Simulation summary

compound  symmetry  method  remark  result
Mg2ZrRh4Ge  P4/mmm  HSE06  -  volume of the unit cell 118.5 Å³; number of formula units Z 1; volume per atom 14.81 Å³
monoclinic Zn3GeSSe2Te  Pm, No. 6  PBE  -  cell volume (8 atoms) 194.9 Å³
hexagonal LaZnGe  P-6m2, No. 187  HSE06  -  unit cell volume (Z = 1) 70.00 Å³; volume per atom 23.33 Å³
trigonal iridium(IV) sulfide  P-3m1, No. 164  r2SCAN  -  cell volume (Z = 1) 52.92 Å³
monoclinic Zn2Sc2(CN2)5  C2/m, No. 12  PBE  -  unit cell volume (38 atoms) 478.4 Å³
monoclinic C6H6IP  P21/m, No. 11  HSE06+D3  -  cell volume 394.4 Å³; number of formula units Z 2
hexagonal RbBa2PBr2  P63/mmc, No. 194  r2SCAN  -  unit cell volume 465.8 Å³; number of formula units Z 2
CeCo12B6  R-3m  r2SCAN  -  cell volume (hexagonal axes, 57 atoms) 560.3 Å³; volume per atom 9.830 Å³
PbGaGeH  P3m1  MACE-MPA-0 (machine-learned potential)  doubtful: it relaxed to a cell whose proportions differ from the given one's by over 8%  unit cell volume (Z = 1) 80.95 Å³
cryolite-type trisodium hexafluorochromate  -  r2SCAN+rVV10  -  conventional cell volume (Z = 2) 238.2 Å³; volume per atom 11.91 Å³
NdZrH4  P4/mmm  r2SCAN  -  volume of the unit cell (6 atoms) 67.02 Å³
tetragonal CdMnSeTe  I-4m2, No. 119  MACE-MPA-0 (machine-learned potential)  not the ground state  cell volume 1002 Å³; number of atoms in the cell 32
ZrSiGe2  P3m1  PET-OMat-S (machine-learned potential)  -  unit cell volume (8 atoms) 168.9 Å³; volume per atom 21.11 Å³
orthorhombic FeCo3Ag  Cmcm, No. 63  PET-OMat-S (machine-learned potential)  -  conventional cell volume 248.6 Å³; number of atoms in the cell 20
Mn6ZnGeN2  P4/mmm  r2SCAN  -  cell volume 125.9 Å³; number of formula units Z 1
monoclinic Na3CePa2Se6  C2/m, No. 12  r2SCAN+rVV10  -  unit cell volume 630.5 Å³; number of atoms in the cell 24; volume per atom 26.27 Å³